Calculated properties

Formula	Symmetry	Method	Remark	Result
Cs2MoI3Br3	P-3m1	DFT (PBEsol)	-	volume of the unit cell (Z = 2) 663.2 Å³
Sn4TlSbO12	P21212	DFT (r2SCAN)	-	unit cell volume (Z = 2) 437.4 Å³; volume per atom 12.15 Å³
ScSbSe	P4/nmm	DFT (r2SCAN)	-	volume of the conventional unit cell (6 atoms) 146.1 Å³
Hf23GaN12	Pmm2	DFT (PBEsol)	-	unit cell volume 542.2 Å³; number of atoms in the cell 36; volume per atom 15.06 Å³
FeNiCs3O4	Cmcm	PBE+U	-	cell volume V (Z = 4) 781.6 Å³
LaRh2B2C	I4/mmm	DFT (r2SCAN)	-	unit cell volume (Z = 2) 155.5 Å³; volume per atom 12.96 Å³
rhombohedral perovskite CuLaO3	-	mBEEF	-	unit cell volume (hexagonal axes) 347.6 Å³; number of atoms in the cell 30; volume per atom 11.59 Å³
Al2CuLiSe4	I-4	DFT (r2SCAN)	-	conventional cell volume (16 atoms) 355.6 Å³
YTa2N4	Cmcm	DFT (r2SCAN)	-	unit cell volume (Z = 4) 326.8 Å³
Bi4Ga3AgMg	P-43m	r2SCAN+rVV10	-	conventional cell volume (9 atoms) 275.4 Å³
CoBe5O6	Cm	DFT (LDA)	not the ground state	volume of the unit cell (24 atoms) 175.6 Å³
YRbS2	R-3m	DFT (PBEsol)	-	unit-cell volume (hexagonal axes) 317.2 Å³; number of formula units Z 3
Au6PdLi	I4/mmm	hybrid DFT (HSE06)	-	volume of the conventional unit cell (16 atoms) 267.0 Å³; volume per atom 16.69 Å³
CuTe2	C2/m	r2SCAN+rVV10	-	cell volume V 143.3 Å³; number of formula units Z 2
ordered OsAl1.5Ga0.5	C2	PET-OMat-S (machine-learned potential)	-	cell volume 171.2 Å³; number of atoms in the cell 12
Al24CdCa15O52	R3m	DFT (r2SCAN)	-	unit-cell volume (hexagonal axes, 276 atoms) 4071 Å³
MoNb	C2/m	r2SCAN+SOC	-	unit cell volume (Z = 6) 200.7 Å³; volume per atom 16.72 Å³
ScRuAl5	P4/mmm	PET-OMat-S (machine-learned potential)	-	volume of the conventional unit cell 120.5 Å³; number of formula units Z 1
Cu2Cs2Cl2IBr	Amm2	optPBE-vdW	-	unit cell volume 525.1 Å³; number of formula units Z 2
C9H3Br2NO2S	C2/c	r2SCAN+D3(BJ)	-	volume of the conventional unit cell (Z = 8) 1954 Å³; volume per atom 13.57 Å³
Cd5ZnNi4Pd2	I4/mmm	PET-OMAD-S (machine-learned potential)	-	cell volume 351.5 Å³; number of formula units Z 2; volume per atom 14.65 Å³
FeLa3O7	Cmcm	DFT (r2SCAN)	-	unit-cell volume (44 atoms) 612.0 Å³
cubic lead titanate	Pm-3m	SevenNet-l3i5 (machine-learned potential)	-	conventional cell volume (5 atoms) 62.62 Å³
HfIrRhIn	I-4m2	rSCAN	-	conventional cell volume 134.2 Å³; number of atoms in the cell 8; volume per atom 16.78 Å³